| formula | space group | case | method | result |
|---|---|---|---|---|
| ZrMo3Hf2Ta2C4N4 | C2/m | - | DFT (PBEsol) | density of states within about 0.4 eV of the Fermi level 0.366 states/eV per atom; highest zone-centre vibration of the computed cell 683.8 cm⁻¹ |
| TaNbMn | Imma | nonmagnetic calculation | r2SCAN meta-GGA | density of states within about 0.4 eV of the Fermi level 0.904 states/eV per atom |
| Sc2BiTe | C2/m | - | TM | density of states within about 0.4 eV of the Fermi level 0.582 states/eV per atom |
| Ta6CoSn2 | P31m | - | HSE06 hybrid DFT | density of states within about 0.4 eV of the Fermi level 0.421 states/eV per atom |